DFT results

Within MACE-MPA-0 (machine-learned potential), Cs₂KCuF₆ in Fm-3m, #225 (under biaxial strain of -0.8% in the (111) plane) is found to have a lowest optical phonon at the zone centre (negative if imaginary) of 56.02 cm⁻¹. BaSr₇Ti₈O₂₄ in Pm-3m, #221 was studied in HSE06 hybrid DFT, where its theoretical band gap with spin-orbit coupling equals 3.30 eV. Within r2SCAN+rVV10, V₂CTe₂ in P-3m1, #164 is found to have a states at Fermi level with spin-orbit coupling of 0.39 per eV per atom. Within GW (G0W0 from HSE06), Sc₂TeS₂ in Cc, #9 is found to have a theoretical band gap of 1.46 eV. Within r2SCAN+rVV10, tungstenite (tungsten disulfide) in P6₃/mmc, #194 is found to have an exfoliation energy of 22.8 meV/Å² and an exfoliation energy without the dispersion term of 3.29 meV/Å². Within DFT-LDA, NaSnF₂Cl in P2₁/m, #11 is found to have a mean electron effective mass of 0.78 m_e. Pm-3n V₃Sn(110) on top of Pm-3m BaZrO₃(110) was studied in r2SCAN+rVV10 (remark: this method failed a lab check: work of separation), where its work of separation equals 2.20 J/m². Within HSE06 hybrid DFT, CdBeS₂ in Pna2₁, #33 is found to have a theoretical least direct gap of 3.64 eV. Ir₄As₄TeS₃ in R3, #146 was studied in DFT (PBEsol), where its volume equals 17.0 Å³/atom. ordered Ba₀.₅Sr₀.₂₅Ca₀.₂₅ in P2/m, #10 was studied in r2SCAN meta-GGA, where its resistivity times mean free path along worst axis equals 54.8 ×10⁻¹⁶ Ω m². Within r2SCAN with HSE06 band edges, a F atom occupying an O lattice site in gallium vanadate in C2/m, #12 (4i site, fractional coordinates 0.37, 0, 0.3, growth regime where this defect forms most readily) (remark: further charges may be stable) is found to have a formation energy with Fermi level at valence band top (charge +1) of -2.33 eV and a formation energy with Fermi level at valence band top (charge 0) of 0.60 eV. Within r2SCAN meta-GGA, AlHf₃N₂ in P6₃/mmc, #194 is found to have a field gradient Vzz (Al) of -4.34 ×10²¹ V/m², a field gradient's asymmetry (Al) of 0.00, a quadrupole coupling size (Al) of 15.4 MHz, a highest NQR line (Al) of 4.62 MHz, a field gradient Vzz (N) of -0.29 ×10²¹ V/m² and a field gradient's asymmetry (N) of 0.00.